Simulation summary

Q: What does r²SCAN+rVV10 give for a (0001)-oriented surface of Pb2SbBr [R-3m]?
A: The surface ionization energy is 4.67 eV.

Task: estimate the HSE06 result for a (110)-oriented surface of YScN2 [P4/mmm] (terminated by YScN2 over YScN2, from the bulk band edges).
Answer: surface ionization energy 3.72 eV

Task: estimate the HSE06 result for the (10-1) surface of Gd2SiO5 [P21/c] (ending in O over 2 O, from the bulk band edges).
Answer: surface ionization energy 7.52 eV

Q: What does r²SCAN give for a (011)-oriented surface of BaLaSiO3N [P2_12_12_1]?
A: The surface ionization energy is 3.76 eV.